We ran r2SCAN meta-GGA on Ba4LiAg3P4 (Imm2) and found that its volume of the unit cell (Z = 2) is 624.7 Å³. We ran r2SCAN meta-GGA on In4AlP4As (I-4m2, No. 119) and found that its volume of the unit cell (20 atoms) is 502.1 Å³. When ZrPd2NiSi4 (Pm, No. 6) is calculated with r2SCAN meta-GGA, the volume of the unit cell (Z = 1) is 119.0 Å³. When W3MoC4 (P-6m2, No. 187) is calculated with DFT (PBE), the volume of the unit cell is 83.92 Å³, the number of atoms in the cell is 8 and the volume per atom is 10.49 Å³.